Computed values

| Compound | Space group | Method | Volume of the conventional unit cell (Z = 2) [Å³] | Volume per atom [Å³] |
|---|---|---|---|---|
| SnNi3 | No. 139 | HISS+SOC | 98.54 | 12.32 |